Simulation summary

formula & space group & method & result \\
\hline
FeBSe3 & Pmm2 & r2SCAN+rVV10 & cell volume 191.0 Å³; number of atoms in the cell 10 \\
Li3PH2 & R3c & DFT (r2SCAN) & conventional cell volume (hexagonal axes, 36 atoms) 391.7 Å³; volume per atom 10.88 Å³ \\
NaZn2As2 & I4/mmm & rev-vdW-DF2 & conventional cell volume (10 atoms) 207.9 Å³ \\
K2NiF4-type Ca2GeO4 & I4/mmm & hybrid DFT (HSE06) & volume of the conventional unit cell 163.4 Å³; number of atoms in the cell 14; volume per atom 11.67 Å³ \\